First-principles data

r²SCAN+U+rVV10 gives WCl₅ in No. 12 a unit cell volume of 1832 Å³ and a number of formula units Z of 12. r²SCAN+rVV10 gives CrO₂ in No. 160 a unit cell volume (hexagonal axes) of 85.18 Å³, a number of atoms in the cell of 9 and a volume per atom of 9.464 Å³. DFT-PBEsol predicts that TiVCSi in No. 164 has a unit cell volume (8 atoms) of 94.26 Å³. DFT (r2SCAN) gives NbRhZn in P-62m a unit cell volume of 135.1 Å³, a number of atoms in the cell of 9 and a volume per atom of 15.01 Å³. rigid-ion Morse (force field) gives Sr₂ZrTiO₆ in No. 123 a unit cell volume of 132.1 Å³ and a number of atoms in the cell of 10. DFT-PBEsol predicts that CdGa₂S₂Se₂ in No. 5 has a unit cell volume of 331.5 Å³ and a number of atoms in the cell of 14. DFT (LDA) gives InGa4As4Sb in Imm2 a unit cell volume of 492.8 Å³, a number of atoms in the cell of 20 and a volume per atom of 24.64 Å³. PET-OMAD-S (machine-learned potential) predicts that RbY₂InS₄ in No. 187 has a unit cell volume of 203.6 Å³ and a number of atoms in the cell of 8. rVV10 predicts that W2VS5Te in Cm has a unit cell volume (18 atoms) of 359.5 Å³. PET-MAD-S 1.6 (machine-learned potential) predicts that Ga₃AlN₂As₂ in No. 8 has a unit cell volume of 262.2 Å³, a number of formula units Z of 2 and a volume per atom of 16.39 Å³. DFT (r2SCAN) predicts that MoSi₂CN₃ in No. 62 has a unit cell volume (28 atoms) of 299.0 Å³ and a volume per atom of 10.68 Å³. DFT (r2SCAN) gives BaCuTeO₆ in No. 149 a unit cell volume of 132.3 Å³ and a number of formula units Z of 1. HISS gives AlNbO₄ in No. 30 a unit cell volume of 118.8 Å³, a number of formula units Z of 2 and a volume per atom of 9.902 Å³. DFT (r2SCAN) gives B1 ScSe a unit cell volume of 162.8 Å³, a number of atoms in the cell of 8 and a volume per atom of 20.35 Å³. r²SCAN+rVV10 predicts that C₁₀H₂₄GaN₃ in No. 2 has a unit cell volume (76 atoms) of 601.9 Å³. DFT-PBEsol gives Au₄InAg in No. 146 a unit cell volume (hexagonal axes) of 313.4 Å³, a number of formula units Z of 3 and a volume per atom of 17.41 Å³. hybrid DFT (HSE06) predicts that La₂Bi₄O₉ in No. 5 has a unit cell volume of 506.1 Å³, a number of formula units Z of 2 and a volume per atom of 16.87 Å³. DFT-PBEsol gives In₄Al₂N₄AsP in No. 8 a unit cell volume (Z = 2) of 410.3 Å³. r²SCAN+rVV10 predicts that CsTlSn2Se6 in P1 has a unit cell volume of 321.9 Å³ and a number of atoms in the cell of 10. DFT-PBEsol predicts that Ag₂ScBSe₄ in No. 82 has a unit cell volume of 359.0 Å³, a number of atoms in the cell of 16 and a volume per atom of 22.44 Å³. SevenNet-l3i5 (machine-learned potential) gives CsPbGeO₃F in No. 187 a unit cell volume (7 atoms) of 154.1 Å³. MACE-MPA-0 (machine-learned potential) gives antiperovskite SnY₃C a unit cell volume (5 atoms) of 117.3 Å³ and a volume per atom of 23.46 Å³. DFT (r2SCAN) gives gamma-MoC a unit cell volume (2 atoms) of 20.68 Å³. SevenNet-l3i5+D3(BJ) (machine-learned potential) gives C₁₆H₁₂O₂ in No. 4 a unit cell volume (Z = 2) of 587.4 Å³. DFT (r2SCAN) predicts that Nb₂Cu₂Be₁₅ in No. 166 has a unit cell volume (hexagonal axes, 57 atoms) of 526.1 Å³. DFT (r2SCAN) predicts that La₄Zn₂In in No. 166 has a unit cell volume (hexagonal axes) of 625.6 Å³ and a number of atoms in the cell of 21. MACE-MPA-0 (machine-learned potential) predicts that cubic ScPb₂TaO₆ in No. 225 has a unit cell volume (40 atoms) of 554.3 Å³ and a volume per atom of 13.86 Å³. DFT (r2SCAN) predicts that Ba₄SiGe₃O₁₂ in No. 1 has a unit cell volume (20 atoms) of 336.6 Å³. CHGNet 0.3.0 (machine-learned potential) gives semi-Heusler MnCuSb (remark: not the ground state) a unit cell volume (Z = 4) of 223.5 Å³ and a volume per atom of 18.63 Å³. BEEF-vdW gives LaMoN₃ in No. 40 a unit cell volume (20 atoms) of 330.1 Å³ and a volume per atom of 16.50 Å³. HSE06+D3(BJ) predicts that gamma-H₄NI has a unit cell volume (Z = 2) of 156.8 Å³. PET-MAD-S 1.6 (machine-learned potential) gives B₄N₂PAs in No. 156 a unit cell volume of 74.20 Å³ and a number of atoms in the cell of 8.